Calculated properties

Within r2SCAN+D4, cubic CdS (F-43m, no. 216) is found to have a largest normal-mode wavenumber at the simulation cell's Brillouin-zone center of 290.9 1/cm.
H6K3Sc (C2/m, no. 12) was studied in PET-MAD-S 1.6 (machine-learned potential), where its largest normal-mode wavenumber at the simulation cell's Brillouin-zone center equals 1448 1/cm.
Within MACE-MPA-0 (machine-learned potential), Zr2ScPt3Pd3In3 (Imm2) is found to have a largest normal-mode wavenumber at the simulation cell's Brillouin-zone center of 187.5 1/cm.
AgBTe2 (I-42d, no. 122) was studied in HSE, where its largest normal-mode wavenumber at the simulation cell's Brillouin-zone center equals 539.7 1/cm.
Within MACE-MPA-0+D3(BJ) (machine-learned potential), Mg3O2Se4Zn3 (R32, no. 155) is found to have a largest normal-mode wavenumber at the simulation cell's Brillouin-zone center of 464.9 1/cm.
AgCuHgSiTe4 (I-4, no. 82) was studied in r²SCAN, where its largest normal-mode wavenumber at the simulation cell's Brillouin-zone center equals 342.4 1/cm and its formation energy referenced to the I-42m phases of Cu2HgSiTe4 and Ag2HgSiTe4 equals 0.252 meV/atom.
Within PET-OMAD-S (machine-learned potential), Ag3AuAl4 (I4mm) is found to have a largest normal-mode wavenumber at the simulation cell's Brillouin-zone center of 319.7 1/cm.
Within GGA-PBEsol, CdCu2O3 (Pmmn, no. 59) is found to have a largest normal-mode wavenumber at the simulation cell's Brillouin-zone center of 571.2 1/cm.
Ga2InN4Sc (Cm, no. 8) was studied in PET-OMat-S (machine-learned potential), where its largest normal-mode wavenumber at the simulation cell's Brillouin-zone center equals 618.3 1/cm.
Co2HfIn (Immm, no. 71) was studied in MACE-MPA-0 (machine-learned potential), where its largest normal-mode wavenumber at the simulation cell's Brillouin-zone center equals 223.3 1/cm.
Cs2LiNaSe2 (P-4m2, no. 115) was studied in GGA-PBEsol, where its largest normal-mode wavenumber at the simulation cell's Brillouin-zone center equals 276.4 1/cm and its formation energy referenced to the P4/nmm phases of CsNaSe and CsLiSe equals 22.41 meV/atom.
Within r2SCAN+D3(BJ), H4Hf2S3Se (Cm, no. 8) (remark: doubtful: the cell may not be fully relaxed) is found to have a largest normal-mode wavenumber at the simulation cell's Brillouin-zone center of 4360 1/cm.